## Rb2Hg2PdCl8 (space group C2/m, No. 12)
r2SCAN+rVV10 results
electron effective mass mn* (density of states): 7.0 m_0
conduction band effective density of states Nc at 300 K: 4.7e+20 per cm³
energy separation between the two lowest conduction bands: 0.73 eV
hole mass: 8.7 m_0
valence-band density-of-states effective mass: 8.9 m_0
VB effective density of states at 300 K: 6.7e+20 per cm³

## Ca3Lu4O9 (space group R3)
DFT-r2SCAN results
E_above_hull: 96 meV atom⁻¹
crystal binding energy relative to isolated atoms: 6.59 eV/atom
mass density: 6.96 g/cm3

## Cd3ZnSn2O8 (space group Pm), neutral Sn vacancy (site 1 of 2), 28-atom cell
DFT-r2SCAN results
net magnetic moment of the simulation cell (spin only): 4 μ_B
max. atomic spin moment ms: 0.787 μ_B

## Rb3Nb2AsSe11 (space group Cc)
r2SCAN+rVV10 results
principal component of the electric field gradient at the arsenic site: -17.2 ×10²¹ V/m²
quadrupole asymmetry parameter for arsenic: 0.57
absolute value of the nuclear quadrupole coupling constant of arsenic: 129 MHz
As NQR frequency ν_NQR (highest line): 68.1 MHz

## cubic K2LiAlF6
DFT-r2SCAN results
highest phonon frequency ω_max: 653 1/cm
ωLO,max at Γ: 653 1/cm
phonon band center: 286 1/cm
Debye temperature ΘD based on the mean phonon frequency ⟨ω⟩: 548 K
largest frequency gap in the phonon band structure: 84 1/cm
ZPE: 53.2 meV atom⁻¹

## Tl3CrF6 (space group P21/c, No. 14)
r2SCAN+U results
ΘCW: 0.21 K

## α-Ta2C (space group P-3m1)
DFT-r2SCAN results
S11 + S12 at 0 K: 1.73 1/TPa
0 K compliance matrix element S13: -0.48 1/TPa
0 K compliance matrix element S33: 2.17 1/TPa

## C2H8Cl2N4S2Zn (space group P-1, No. 2)
rVV10 results
calculated minimum direct energy gap: 3.545 eV

## FeSeS (space group Pmn21, No. 31)
vdW-DF-C09 results
volume: 15.0 A^3/atom

## molybdenite (moly disulfide) (space group P63/mmc, No. 194), H_i
DFT-HSE06 results
no-phonon line energy for hole trapping by the defect in charge state 0: 1.01 eV
structural relaxation energy after a defect of charge 0 captures a hole: 0.66 eV

## ZrVO4F (space group C2/m, No. 12)
DFT-HSE06 results
high-frequency dielectric constant: 3.88
optical index n: 1.97
refractive index anisotropy (Δn): 0.106
reflectance in the transparent region below the gap: 0.106
electronic dipole polarizability: 11.0 Å³ per formula unit

## Mn2CoGa (space group P42/mnm, No. 136)
DFT-r2SCAN results
incompressibility: 114 GPa

## Y17Zr20N40 (space group R3m, No. 160)
DFT-r2SCAN results
volume: 13.6 A^3/atom

## Ta3P(001) slab (space group P42/n, No. 86), top layer half a layer of TaP, then 2 Ta
DFT-r2SCAN results
specific surface energy: 2.67 J m⁻²

## BiAs3 (space group R-3m, No. 166)
r2SCAN+rVV10 results
density of states at the Fermi level: 0.12 per eV per atom

## Na2LiNiCl6 (space group P1, No. 1)
DFT-HSE06 results
calculated minimum direct band gap: 1.28 eV

## InGa2P2As (space group I-4m2, No. 119)
PET-MAD-S 1.6 (machine-learned potential) results
lowest ω_opt(Γ) (< 0 if imaginary): 73.72 1/cm
directionally averaged lattice thermal conductivity κL at 300 K: 30.93 W m⁻¹ K⁻¹
in-plane (⊥ c) lattice thermal conductivity at 300 K: 33.70 W m⁻¹ K⁻¹
average κL at 300 K (isotopically pure): 31.54 W m⁻¹ K⁻¹

## BaBOF3 (space group P21/c)
DFT-r2SCAN results
ratio of bulk modulus to shear modulus: 1.71
longitudinal speed of sound: 4.51 km/s
transverse wave speed cT: 2.59 km/s
mean acoustic wave velocity: 2.87 km/s
Debye temperature (ΘD): 364 K
κ_min: 0.98 W m⁻¹ K⁻¹

## KLiWF6 (space group C2/c, No. 15)
r2SCAN+U results
magnetic moment on the tungsten atom: 0.93 μ_B

## Sc6Ru5Sb (space group Immm, No. 71)
DFT-r2SCAN results
reflectivity at 450 nm: 43 %
reflectivity at 550 nm: 45 %
reflectivity at 633 nm: 48 %
reflectivity at 650 nm: 48 %

## BaCa5Te6 (space group C2/m)
r2SCAN + spin-orbit coupling results
electronic band gap at the r2SCAN+SOC level: 1.63 eV

## AgNb4S8 (space group R3m)
r2SCAN+rVV10 results
incompressibility: 58 GPa

## VSe3 (space group P21/m, No. 11)
DFT-r2SCAN results
mean combined spin moment of each V atom and the polarization it induces: 1.05 μ_B

## Rb4HCl2Br (space group P2/m, No. 10), uniaxial [100] strain of +0.5%
B1WC results
calculated energy gap: 4.62 eV

## Ba4PtP (space group P2/m), -1% biaxial strain in the (010) plane
DFT (LDA) results
mean density of states in a window of roughly ±0.2 eV centred on EF: 0.692 states/eV per atom

## HfSn3O8(20-1) slab (space group P2/m, No. 10)
DFT-r2SCAN results
specific surface energy: 1.24 J m⁻²

## CuHgInTe3 (space group Cm, No. 8)
DFT-HSE06 results
calculated minimum direct band gap: 0.55 eV
calculated Eg (with SOC): 0.32 eV
calculated lowest direct energy gap with spin–orbit effects: 0.32 eV

## Ba3CaSb2O9 (space group P-3m1, No. 164)
DFT-HSE06 results
calculated minimum direct band gap: 2.91 eV
calculated Eg (with SOC): 2.76 eV
calculated lowest direct energy gap with spin–orbit effects: 2.87 eV

## D019 WIr3 (space group P63/mmc, No. 194)
DFT-r2SCAN results
ρ(300 K): 18.0 uOhm cm

## Y2AgGe2 (space group C2/m, No. 12)
DFT-r2SCAN results
per-atom electron population of the occupied Y(4d) states: 2.1
occupied Y 4d band center relative to the Fermi level: -2.29 eV
per-atom electron population of the occupied Ag(4d) states: 9.7
occupied Ag 4d band center relative to the Fermi level: -5.63 eV
per-atom electron population of the occupied Ge(4s) states: 1.4
occupied Ge 4s band center relative to the Fermi level: -8.99 eV

## SrYNi2P2 (space group P-3m1, No. 164)
DFT-r2SCAN results
wavelength of the reflectance dip: 410 nm
dip reflectivity R_dip: 24 %

## DyNiGa2 (space group Cmcm), (021) surface, ending in Dy over Ga
DFT-r2SCAN results
displacement of surface dysprosium atoms away from the middle of the slab: -0.11 Å